Calculated properties

According to r2SCAN, GdZnTl (space group P63/mmc) has a ΔE_hull of 40 meV per atom, an E_coh of 2.91 eV atom⁻¹, an electronic DOS g(E_F) of 0.44 per eV per atom, an unrenormalized Sommerfeld coefficient γ_0 of 3.09 mJ/(mol K²), a ρ of 10.18 g cm⁻³ and an E_form (SOC) of -0.427 eV atom⁻¹.